Calculated properties

Q: What does r2SCAN+rVV10 give for CaYAsSe (space group R3m, No. 160) (600 K)?
A: The κph is 4.4 W m⁻¹ K⁻¹, the isotope-pure lattice thermal conductivity (LTC) is 4.5 W m⁻¹ K⁻¹, the κ_lat (grain size 100 nm) is 3.5 W m⁻¹ K⁻¹, the lattice component of thermal diffusivity is 2.7 mm²/s, the volumetric heat capacity at constant volume is 1.61 MJ/(m³ K) and the anharmonic phonon linewidth as a percentage of phonon frequency (weighted by heat capacity) is 1.6.